Simulation summary

Compound  Symmetry  Functional  Result
magnesium chromite (MgCr₂O₄)  Fd3̄m  rVV10  unit cell volume (56 atoms) 595.3 Å³
NaZnAs  P4/nmm  DFT (PBE)  unit cell volume (Z = 2) 125.1 Å³
AuVO₄  C2/c  r2SCAN+U  unit cell volume 369.1 Å³; number of atoms in the cell 24
MoCrO6  Amm2  r2SCAN+rVV10  volume of the unit cell (16 atoms) 221.3 Å³
AlB₅N₆  R3  GFN1-xTB (tight binding)  volume of the unit cell (hexagonal axes, 36 atoms) 243.5 Å³; volume per atom 6.763 Å³
HfSnO₄  P2₁2₁2  PET-OMat-S (machine-learned potential)  unit cell volume 148.7 Å³; number of atoms in the cell 12; volume per atom 12.39 Å³
YB₂C₂  P4/mbm  r2SCAN meta-GGA  cell volume V 102.1 Å³; number of atoms in the cell 10; volume per atom 10.21 Å³
AgTeCl₆  C2/m  r2SCAN+rVV10  volume of the conventional unit cell (Z = 2) 411.2 Å³; volume per atom 25.70 Å³
Y₅Rh₃  P4/ncc  r2SCAN meta-GGA  unit-cell volume (32 atoms) 756.8 Å³; volume per atom 23.65 Å³
Gd₅Fe₄Ni₂In₁₁  Cmmm  PBE+U  volume of the unit cell (44 atoms) 945.6 Å³; volume per atom 21.49 Å³
SnGe₉Si₂  P3m1  DFT-LDA  unit cell volume 275.1 Å³; number of formula units Z 1; volume per atom 22.92 Å³
ilmenite-type LiNbO3  R-3  HSE06 hybrid DFT  volume of the conventional unit cell (hexagonal axes) 333.6 Å³; number of formula units Z 6